DFT results

Compound & Space group & Functional & Result \\
\hline
LiSr2ReN4 & P21/m & r2SCAN+rVV10 & cell volume (Z = 2) 235.0 Å³ \\
AlBN2 & Pmm2 & rVV10 & cell volume 90.79 Å³; number of atoms in the cell 8 \\
SrCa4O5 & C2/m & r2SCAN & cell volume 289.2 Å³; number of formula units Z 2 \\
C16H8N2 & P-1 & rVV10 & cell volume 263.1 Å³; number of atoms in the cell 26 \\
Al5Ga3P6Sb2 & Cm & GFN1-xTB (tight binding) & cell volume 722.0 Å³; number of atoms in the cell 32; volume per atom 22.56 Å³ \\
Y4BiTe4 & P-3m1 & r2SCAN+rVV10 & cell volume (Z = 1) 293.2 Å³; volume per atom 32.58 Å³ \\
LiOsO3 & R-3c & PBE & cell volume (hexagonal axes) 303.3 Å³; number of atoms in the cell 30; volume per atom 10.11 Å³ \\
Ba2Pt2Ga3Sn & P1 & PET-OMAD-S (machine-learned potential) & cell volume 190.1 Å³; number of formula units Z 1 \\
ilmenite-type ZnGeO3 & R-3 & PBE & cell volume (hexagonal axes) 312.8 Å³; number of formula units Z 6; volume per atom 10.43 Å³ \\
MgBiO3 & R3 & MACE-MPA-0+D3(BJ) (machine-learned potential) & cell volume (hexagonal axes, 30 atoms) 382.2 Å³ \\
Ag2O & R-3m & PET-MAD-S 1.6 (machine-learned potential) & cell volume (hexagonal axes) 255.2 Å³; number of atoms in the cell 18 \\
Rb3TaS2Se2 & Fmm2 & PBEsol & cell volume (Z = 4) 1072 Å³ \\
LiIn & Fd-3m & r2SCAN & cell volume (Z = 8) 318.2 Å³; volume per atom 19.89 Å³ \\
Au3Ag4Cu2Sb3 & P3m1 & HSE06 & cell volume (Z = 1) 231.7 Å³; volume per atom 19.31 Å³ \\
Ca3NiSn3 & C2/m & LDA & cell volume (Z = 4) 682.9 Å³ \\
ScCo2Si2 & I4/mmm & PBEsol & cell volume (Z = 2) 132.5 Å³ \\
YB6 & Pm-3m & PBE & cell volume (Z = 1) 68.82 Å³ \\
Cu3TaSeS3 & R3m & PBEsol & cell volume (hexagonal axes) 495.4 Å³; number of formula units Z 3 \\
NaSc(SeO3)2 & Pnma & PBE & cell volume 602.8 Å³; number of atoms in the cell 40 \\
In2Al2P3As & Cmm2 & PBEsol & cell volume (16 atoms) 373.7 Å³ \\
YLuNb2O8 & Cm & r2SCAN & cell volume 360.9 Å³; number of formula units Z 2 \\
HfTiCl8 & P-1 & PBE+D3(BJ) & cell volume 521.2 Å³; number of atoms in the cell 20 \\
HgZnSeTe & P3m1 & PBE+D3(BJ) & cell volume 115.5 Å³; number of atoms in the cell 4 \\
ε-Cu3Sn & Pmmn & PBE & cell volume (Z = 2) 119.5 Å³ \\
CoNiGe4 & R-3m & SevenNet-l3i5 (machine-learned potential) & cell volume (hexagonal axes) 269.2 Å³; number of atoms in the cell 18 \\
Pr3Ni4Ge4 & Immm & r2SCAN & cell volume (Z = 2) 413.8 Å³ \\
CH7P7O4 & Pc & PET-OMat-S+D3(BJ) (machine-learned potential) & cell volume (Z = 2) 535.3 Å³ \\
Ag2TaNbO6 & C2 & SevenNet-0 (machine-learned potential) & cell volume 335.4 Å³; number of formula units Z 2 \\
Ir3Zn2 & R-3m & r2SCAN & cell volume (hexagonal axes) 209.8 Å³; number of formula units Z 3 \\
Mg2Zn4Se4STe & P1 & r2SCAN & cell volume 291.3 Å³; number of formula units Z 1 \\
CaBiSe3 & C2/m & PET-OMAD-S (machine-learned potential) & cell volume (Z = 4) 599.7 Å³ \\
Cu4CdZnSn2S8 & C2 & HSE06 & cell volume 666.9 Å³; number of formula units Z 2 \\